According to HSE06 + spin-orbit coupling, electron transport in ordered BeGe₀.₅Si₀.₅N₂ [I-4] has a maximum PF/τ at 300 K of 6.7 ×10¹⁰ W/(m K² s), a maximum PF/τ at 600 K of 21 ×10¹⁰ W/(m K² s) and a maximum PF/τ at 900 K of 40 ×10¹⁰ W/(m K² s). According to r²SCAN, WSi deposited on a-Al₂O₃ (remark: a learned potential made the glass) has a metal work function after separation from the dielectric of 4.68 eV and an ideal work of separation with unrelaxed surfaces of 1.25 J/m^2. According to r2SCAN+rVV10, Pm-3m TiIr₃(100) deposited on Pm-3m BaZrO₃(100) (remark: this method failed a lab check: work of separation) has a work of separation of 2.01 J/m^2. At the r²SCAN level, ordered V₃W₀.₅Mo₀.₅ [Amm2] shows a rigidity modulus of 60.3 GPa, a Young's modulus E of 164 GPa, a Poisson ratio of 0.36, a ρ of 8.73 g/cc, a bulk modulus −V(∂P/∂V) of 191 GPa and a universal anisotropy index A^U of 0.64. According to r²SCAN, Sc4CoNi2Zn [R-3m] has a rigidity modulus of 53.5 GPa, a Young's modulus E of 136 GPa, a Poisson ratio of 0.27, a ρ of 5.35 g/cc, a bulk modulus −V(∂P/∂V) of 99.2 GPa and a universal anisotropy index A^U of 0.03. At the r2SCAN+U level, Tl2NiCl3F [Immm] shows a magnetic moment of 0.00 Bohr magnetons per atom. According to r²SCAN, Rh₅B₂ [C2/c] (non-spin-polarized) has a ρ of 10.91 g/cc, an E_coh of 5.89 eV/atom and an electronic DOS g(EF) of 0.977 per eV per atom. At the PBEsol+D3(BJ) level, Cu2B2S3Se [C2] (+2% biaxial strain in the (001) plane, other dimensions held) shows a calculated E_gap of 1.72 eV.